Calculated properties

r2SCAN run on K₇Li₃Au₂ (#38) finished: volume = 50.2 Å³ per atom